At the GGA-PBEsol level, orthorhombic Zr<sub>3</sub>Ru<sub>6</sub>SnGe<sub>2</sub> (Immm, no. 71) shows a unit cell volume of 370.7 Å³ and a number of atoms in the cell of 24.
According to GGA-PBE, Cd4Te2SeS (P-42m) has a unit cell volume of 258.8 Å³ and a number of atoms in the cell of 8.
At the GGA-PBE level, triclinic In<sub>8</sub>AlGaP<sub>6</sub>As<sub>4</sub> (P1, no. 1) shows a unit cell volume of 527.6 Å³ and a number of formula units Z of 1.
At the r²SCAN level, La3Sc2Ga3O12 (Ia-3d) shows a cell volume of 2126 Å³, a number of formula units Z of 8 and a volume per atom of 13.29 Å³.
At the LDA level, rhombohedral HgZnSSe (R3m, no. 160) shows a conventional cell volume (hexagonal axes) of 277.3 Å³ and a number of formula units Z of 3.
According to r2SCAN+rVV10, rhombohedral indium(I) sulfide (R-3m, no. 166) has a cell volume (hexagonal axes, Z = 6) of 443.0 Å³.
According to PET-MAD-S 1.6 (machine-learned potential), trigonal HfSi<sub>7</sub>C<sub>8</sub> (P3m1, no. 156) has a unit cell volume (Z = 1) of 176.4 Å³.
At the r²SCAN level, hexagonal ZrAu<sub>2</sub>Al (P6<sub>3</sub>/mmc, no. 194) shows a conventional cell volume of 147.8 Å³, a number of atoms in the cell of 8 and a volume per atom of 18.47 Å³.
At the HSE06 level, tetragonal MoV<sub>2</sub>N (P4/nmm, no. 129) shows a volume of the unit cell (Z = 2) of 91.18 Å³.
According to MACE-MPA-0 (machine-learned potential), tetragonal bismuth oxytelluride (I4/mmm, no. 139) has a volume of the unit cell (Z = 2) of 205.7 Å³ and a volume per atom of 20.57 Å³.
At the r²SCAN level, orthorhombic calcium selenate (Pbcn, no. 60) shows a cell volume V of 300.0 Å³ and a number of atoms in the cell of 24.
At the rev-vdW-DF2 level, ScSeF (C2/m) shows a unit-cell volume of 215.3 Å³, a number of formula units Z of 4 and a volume per atom of 17.95 Å³.
According to r²SCAN, Ga6Al4As3NP6 (C2) has a conventional cell volume of 792.4 Å³ and a number of formula units Z of 2.
According to r2SCAN+U, rhombohedral SrCrF<sub>6</sub> (R-3, no. 148) has a volume of the unit cell (hexagonal axes, Z = 3) of 357.6 Å³.
According to r2SCAN+rVV10, orthorhombic BaSnS<sub>2</sub> (Pnma, no. 62) has a unit cell volume of 477.3 Å³, a number of formula units Z of 4 and a volume per atom of 29.83 Å³.
According to r²SCAN, hexagonal ScNbN<sub>2</sub> (P-6m2, no. 187) has a conventional cell volume of 175.5 Å³ and a number of atoms in the cell of 16.